At the DFT (PBEsol) level, Sn4STe3 (R-3m) (+2% uniaxial strain along [11-20]) (remark: doubtful: differences from other cells or methods may come from unequal k-meshes, smearings or other settings) shows a lowest zone-center optical phonon frequency (negative if imaginary) of -38.13 cm⁻¹.
At the r2SCAN meta-GGA level, Pb4Cd2Se5Te (P-3m1) (-0.75% biaxial strain in the (0001) plane) shows a lowest zone-center optical phonon frequency (negative if imaginary) of 27.23 cm⁻¹.
At the DFT (PBEsol) level, Ag4HF3 (Pm-3m) shows a lowest zone-center optical phonon frequency (negative if imaginary) of -265.7 cm⁻¹ and an optical anisotropy Δn (n_e − n_o) of 0.000.
According to DFT (PBEsol), ordered Ge0.625Si0.375 (Pm) (biaxially strained by +2.4% in the (001) plane) has a lowest zone-center optical phonon frequency (negative if imaginary) of 62.06 cm⁻¹.
According to HSE06 hybrid DFT, Ni2AuGa (Cmmm) has a lowest zone-center optical phonon frequency (negative if imaginary) of 42.45 cm⁻¹.
According to SevenNet-0 (machine-learned potential), cubic antiperovskite Sr3GeO (Pm-3m) has a lowest zone-center optical phonon frequency (negative if imaginary) of 42.06 cm⁻¹.
At the DFT (PBEsol) level, B3 MgTe (biaxially strained by +2.4% in the (001) plane) shows a lowest zone-center optical phonon frequency (negative if imaginary) of 229.0 cm⁻¹, an average electronic part of the relative permittivity of 5.669, a direction-averaged n(0) of 2.381 and an optical anisotropy Δn (n_e − n_o) of -0.021.
According to DFT (PBEsol), TaRh2 (Cmmm) (-0.8% biaxial strain in the (001) plane) has a lowest zone-center optical phonon frequency (negative if imaginary) of 92.31 cm⁻¹.
According to r2SCAN meta-GGA, Ru2CuAl3 (Cmmm) (at 5 GPa) has a lowest zone-center optical phonon frequency (negative if imaginary) of 146.6 cm⁻¹.
According to HISS, TaCr2Mn (F-43m) has a lowest zone-center optical phonon frequency (negative if imaginary) of 179.5 cm⁻¹.
At the DFT (PBEsol) level, ScNbO4 (C2/c) shows a lowest zone-center optical phonon frequency (negative if imaginary) of 111.4 cm⁻¹, an isotropic average of the lattice thermal conductivity tensor at 300 K of 3.860 W/(m K), an orientation-averaged phonon thermal conductivity at 300 K for isotopically pure material of 3.861 W/(m K), an average electronic part of the relative permittivity of 5.691 and a direction-averaged n(0) of 2.386.
At the r2SCAN meta-GGA level, ZnAlBTe4 (I-4) shows a lowest zone-center optical phonon frequency (negative if imaginary) of 66.24 cm⁻¹, an average electronic part of the relative permittivity of 7.921, a direction-averaged n(0) of 2.814 and an optical anisotropy Δn (n_e − n_o) of 0.029.
According to rVV10, 1T-SiTe2 has a lowest zone-center optical phonon frequency (negative if imaginary) of 77.14 cm⁻¹.
At the DFT (PBEsol) level, TiSi2C3 (P3m1) shows a lowest zone-center optical phonon frequency (negative if imaginary) of 128.5 cm⁻¹.
At the HSE06 hybrid DFT level, BaSrPdGa (R3m) (P = 6 GPa) shows a lowest zone-center optical phonon frequency (negative if imaginary) of 94.06 cm⁻¹.
According to MACE-MPA-0 (machine-learned potential), ordered Ga0.8Al0.2As (I-4) (biaxially strained by +1.5% in the (001) plane) has a lowest zone-center optical phonon frequency (negative if imaginary) of 83.77 cm⁻¹.